Simulation summary

At the DFT (r2SCAN) level, Ca2Pt4AgSb3 (P-4m2) shows a volume of the unit cell of 219.4 Å³ and a number of formula units Z of 1.
At the DFT (LDA) level, CdHg$_{4}$Se$_{2}$Te$_{3}$ (R3m) shows a volume of the unit cell (hexagonal axes) of 944.3 Å³ and a number of formula units Z of 3.
At the DFT (r2SCAN) level, C$_{3}$Ge$_{10}$Sn (Imm2) shows a volume of the unit cell (Z = 2) of 527.0 Å³.
At the EAM (force field) level, AgNiPt$_{2}$ (P4/mmm) shows a volume of the unit cell (Z = 1) of 56.49 Å³.
At the MACE-MPA-0 (machine-learned potential) level, magnesium metagermanate (Cm) shows a volume of the unit cell of 225.1 Å³, a number of formula units Z of 4 and a volume per atom of 11.26 Å³.
According to DFT (r2SCAN), As$_{3}$Ga$_{4}$P (P3m1) has a volume of the unit cell of 177.0 Å³ and a number of formula units Z of 1.
According to PET-OMat-S (machine-learned potential), pyrochlore La2Hf2O7 (Fd-3m) has a volume of the unit cell (88 atoms) of 1262 Å³.
According to hybrid DFT (HSE06), caesium calcium iodide (Cmcm) has a volume of the unit cell (Z = 4) of 911.6 Å³.
According to MACE-MPA-0+D3(BJ) (machine-learned potential), AlCa$_{2}$GaO$_{5}$ (P1) has a volume of the unit cell of 212.7 Å³ and a number of formula units Z of 2.
According to hybrid DFT (HSE06), Ti2V3 (Fmmm) has a volume of the unit cell of 293.5 Å³ and a number of atoms in the cell of 20.
At the PET-OMat-S (machine-learned potential) level, InRuSc (I4mm) shows a volume of the unit cell (6 atoms) of 111.0 Å³.
At the DFT-PBEsol level, CuNiO$_{2}$ (C2/c) shows a volume of the unit cell of 161.9 Å³ and a number of atoms in the cell of 16.
According to DFT-PBEsol, Au$_{6}$Cu$_{5}$ (Immm) has a volume of the unit cell (Z = 2) of 328.9 Å³ and a volume per atom of 14.95 Å³.
According to DFT-PBEsol, PdNiAuZn (P4/nmm) has a volume of the unit cell (8 atoms) of 109.9 Å³.
At the r²SCAN+rVV10 level, As$_{2}$Ga$_{2}$K$_{2}$O$_{7}$ (P$\bar{3}$m1) shows a volume of the unit cell (Z = 1) of 220.1 Å³.
At the MACE-MPA-0 (machine-learned potential) level, hcp Co (P63/mmc) shows a volume of the unit cell of 21.73 Å³ and a number of atoms in the cell of 2.